formula, space group, case, method, adsorption energy of intact CO2 (RPBE) [eV]
ZrZn2In, P4/mmm, (111) surface, RPBE, -0.34